DFT results

We ran r²SCAN shifted to the HSE06 gap on BaF6H2Sr (C2/c, #15) and found that its direct absorption onset at α = 1 μm⁻¹ is 9.24 eV, its theoretical onset energy in excess of the band gap E_g is 0.10 eV, its direct absorption onset at α = 10 μm⁻¹ is 10.28 eV, its α_dir(589 nm) is 0.00 per μm and its ideal PCE at 0.5 μm absorber thickness (direct transitions only) is 0.0 %.

We ran r²SCAN shifted to the HSE06 gap on AlB3F2O6Sr (P2_1/c, #14) and found that its direct absorption onset at α = 1 μm⁻¹ is 8.09 eV, its theoretical onset energy in excess of the band gap E_g is 0.25 eV, its direct absorption onset at α = 10 μm⁻¹ is 8.73 eV, its α_dir(589 nm) is 0.00 per μm and its ideal PCE at 0.5 μm absorber thickness (direct transitions only) is 0.0 %.

When C12H8Ca2O6 (P2_1/c, #14) is calculated with r²SCAN+rVV10 shifted to the HSE06 gap, the direct absorption onset at α = 1 μm⁻¹ is 3.48 eV, the theoretical onset energy in excess of the band gap E_g is 0.02 eV, the direct absorption onset at α = 10 μm⁻¹ is 3.50 eV, the α_dir(589 nm) is 0.00 per μm and the ideal PCE at 0.5 μm absorber thickness (direct transitions only) is 1.3 %.

When BaLa2Ti3O10 (Cmcm) is calculated with r²SCAN shifted to the HSE06 gap, the direct absorption onset at α = 1 μm⁻¹ is 4.12 eV, the theoretical onset energy in excess of the band gap E_g is 0.51 eV, the direct absorption onset at α = 10 μm⁻¹ is 4.73 eV, the α_dir(589 nm) is 0.00 per μm and the ideal PCE at 0.5 μm absorber thickness (direct transitions only) is 0.1 %.

We ran r²SCAN+U shifted to the HSE06 gap on MnO3Zr (R3c, #161) and found that its direct absorption onset at α = 1 μm⁻¹ is 4.63 eV, its theoretical onset energy in excess of the band gap E_g is 0.05 eV, its direct absorption onset at α = 10 μm⁻¹ is 4.69 eV, its α_dir(589 nm) is 0.00 per μm and its ideal PCE at 0.5 μm absorber thickness (direct transitions only) is 0.0 %.

We ran r²SCAN+rVV10 shifted to the HSE06 gap on C13H13N3O2 (P2_1, #4) and found that its direct absorption onset at α = 1 μm⁻¹ is 4.94 eV, its theoretical onset energy in excess of the band gap E_g is 0.18 eV, its direct absorption onset at α = 10 μm⁻¹ is 5.18 eV, its α_dir(589 nm) is 0.00 per μm and its ideal PCE at 0.5 μm absorber thickness (direct transitions only) is 0.0 %.

When O9Pb3TiZr2 (Cm, #8) is calculated with r²SCAN shifted to the HSE06 gap, the direct absorption onset at α = 1 μm⁻¹ is 4.19 eV, the theoretical onset energy in excess of the band gap E_g is 0.40 eV, the direct absorption onset at α = 10 μm⁻¹ is 4.55 eV, the α_dir(589 nm) is 0.00 per μm and the ideal PCE at 0.5 μm absorber thickness (direct transitions only) is 0.0 %.

We ran r²SCAN+rVV10 shifted to the HSE06 gap on K3LaP2S8 (P2_1/c, #14) and found that its direct absorption onset at α = 1 μm⁻¹ is 3.80 eV, its theoretical onset energy in excess of the band gap E_g is 0.34 eV, its direct absorption onset at α = 10 μm⁻¹ is 4.36 eV, its α_dir(589 nm) is 0.00 per μm and its ideal PCE at 0.5 μm absorber thickness (direct transitions only) is 0.5 %.

When Cl2HSc (P6_3/mmc, #194) is calculated with r²SCAN+rVV10 shifted to the HSE06 gap, the direct absorption onset at α = 1 μm⁻¹ is 4.19 eV, the theoretical onset energy in excess of the band gap E_g is 0.03 eV, the direct absorption onset at α = 10 μm⁻¹ is 4.30 eV, the α_dir(589 nm) is 0.00 per μm and the ideal PCE at 0.5 μm absorber thickness (direct transitions only) is 0.0 %.

We ran r²SCAN+rVV10 shifted to the HSE06 gap on C17H15NNiO5S (P-1, #2) and found that its direct absorption onset at α = 1 μm⁻¹ is 4.15 eV, its theoretical onset energy in excess of the band gap E_g is 0.70 eV, its direct absorption onset at α = 10 μm⁻¹ is 4.68 eV, its α_dir(589 nm) is 0.00 per μm and its ideal PCE at 0.5 μm absorber thickness (direct transitions only) is 0.2 %.

We ran r²SCAN shifted to the HSE06 gap on orthorhombic F4GdK and found that its direct absorption onset at α = 1 μm⁻¹ is 9.52 eV, its theoretical onset energy in excess of the band gap E_g is 0.11 eV, its direct absorption onset at α = 10 μm⁻¹ is 9.83 eV, its α_dir(589 nm) is 0.00 per μm and its ideal PCE at 0.5 μm absorber thickness (direct transitions only) is 0.0 %.

When Sc6NpO12 (R-3) is calculated with r²SCAN shifted to the HSE06 gap, the direct absorption onset at α = 1 μm⁻¹ is 4.74 eV, the theoretical onset energy in excess of the band gap E_g is 0.72 eV, the direct absorption onset at α = 10 μm⁻¹ is 4.92 eV, the α_dir(589 nm) is 0.00 per μm and the ideal PCE at 0.5 μm absorber thickness (direct transitions only) is 0.0 %.

When CsCa(N3)3·H2O (P-1, #2) is calculated with r²SCAN shifted to the HSE06 gap, the direct absorption onset at α = 1 μm⁻¹ is 5.56 eV, the theoretical onset energy in excess of the band gap E_g is 0.15 eV, the direct absorption onset at α = 10 μm⁻¹ is 5.69 eV, the α_dir(589 nm) is 0.00 per μm and the ideal PCE at 0.5 μm absorber thickness (direct transitions only) is 0.0 %.

We ran r²SCAN shifted to the HSE06 gap on Ba2(OH)2IBr (P3m1) and found that its direct absorption onset at α = 1 μm⁻¹ is 5.43 eV, its theoretical onset energy in excess of the band gap E_g is 0.68 eV, its direct absorption onset at α = 10 μm⁻¹ is 5.65 eV, its α_dir(589 nm) is 0.00 per μm and its ideal PCE at 0.5 μm absorber thickness (direct transitions only) is 0.0 %.

We ran r²SCAN shifted to the HSE06 gap on Cu4(NH3)(CN2)2 (P63mc) and found that its direct absorption onset at α = 1 μm⁻¹ is 3.14 eV, its theoretical onset energy in excess of the band gap E_g is 0.03 eV, its direct absorption onset at α = 10 μm⁻¹ is 3.35 eV, its α_dir(589 nm) is 0.00 per μm and its ideal PCE at 0.5 μm absorber thickness (direct transitions only) is 3.1 %.

We ran r²SCAN shifted to the HSE06 gap+SOC on Cl2I2Rb2Sr (I4/mmm, #139) and found that its direct absorption onset at α = 1 μm⁻¹ is 4.74 eV, its theoretical onset energy in excess of the band gap E_g is 0.09 eV, its direct absorption onset at α = 10 μm⁻¹ is 5.65 eV, its α_dir(589 nm) is 0.00 per μm and its ideal PCE at 0.5 μm absorber thickness (direct transitions only) is 0.0 %.

We ran r²SCAN shifted to the HSE06 gap on β-B4Gd2O9 and found that its direct absorption onset at α = 1 μm⁻¹ is 7.33 eV, its theoretical onset energy in excess of the band gap E_g is 0.12 eV, its direct absorption onset at α = 10 μm⁻¹ is 7.89 eV, its α_dir(589 nm) is 0.00 per μm and its ideal PCE at 0.5 μm absorber thickness (direct transitions only) is 0.0 %.

We ran r²SCAN+U shifted to the HSE06 gap on LiPbCrCl6 (P-31c) and found that its direct absorption onset at α = 1 μm⁻¹ is 3.28 eV, its theoretical onset energy in excess of the band gap E_g is 0.15 eV, its direct absorption onset at α = 10 μm⁻¹ is 3.57 eV, its α_dir(589 nm) is 0.00 per μm and its ideal PCE at 0.5 μm absorber thickness (direct transitions only) is 2.4 %.

We ran r²SCAN+U+rVV10 shifted to the HSE06 gap on Cl6CoNiRb (P312, #149) and found that its direct absorption onset at α = 1 μm⁻¹ is 3.33 eV, its theoretical onset energy in excess of the band gap E_g is 0.08 eV, its direct absorption onset at α = 10 μm⁻¹ is 3.57 eV, its α_dir(589 nm) is 0.00 per μm and its ideal PCE at 0.5 μm absorber thickness (direct transitions only) is 2.0 %.

We ran r²SCAN+rVV10 shifted to the HSE06 gap on S4SnSr2 (Ama2, #40) and found that its direct absorption onset at α = 1 μm⁻¹ is 3.64 eV, its theoretical onset energy in excess of the band gap E_g is 0.03 eV, its direct absorption onset at α = 10 μm⁻¹ is 3.89 eV, its α_dir(589 nm) is 0.00 per μm and its ideal PCE at 0.5 μm absorber thickness (direct transitions only) is 0.7 %.

When AlLiP2Rb2 (Ibam, #72) is calculated with r²SCAN+rVV10 shifted to the HSE06 gap, the direct absorption onset at α = 1 μm⁻¹ is 2.92 eV, the theoretical onset energy in excess of the band gap E_g is 0.30 eV, the direct absorption onset at α = 10 μm⁻¹ is 3.14 eV, the α_dir(589 nm) is 0.00 per μm and the ideal PCE at 0.5 μm absorber thickness (direct transitions only) is 5.0 %.

When Cs3O4Sb (Pnma, #62) is calculated with r²SCAN+rVV10 shifted to the HSE06 gap, the direct absorption onset at α = 1 μm⁻¹ is 5.06 eV, the theoretical onset energy in excess of the band gap E_g is 0.42 eV, the direct absorption onset at α = 10 μm⁻¹ is 5.50 eV, the α_dir(589 nm) is 0.00 per μm and the ideal PCE at 0.5 μm absorber thickness (direct transitions only) is 0.0 %.

We ran r²SCAN shifted to the HSE06 gap on B6Ba2O12Sr (R-3c, #167) and found that its direct absorption onset at α = 1 μm⁻¹ is 7.11 eV, its theoretical onset energy in excess of the band gap E_g is 0.61 eV, its direct absorption onset at α = 10 μm⁻¹ is 8.43 eV, its α_dir(589 nm) is 0.00 per μm and its ideal PCE at 0.5 μm absorber thickness (direct transitions only) is 0.0 %.

When RbS4TlW (P2_1/m, #11) is calculated with r²SCAN+rVV10 shifted to the HSE06 gap, the direct absorption onset at α = 1 μm⁻¹ is 3.04 eV, the theoretical onset energy in excess of the band gap E_g is 0.24 eV, the direct absorption onset at α = 10 μm⁻¹ is 3.16 eV, the α_dir(589 nm) is 0.00 per μm and the ideal PCE at 0.5 μm absorber thickness (direct transitions only) is 3.9 %.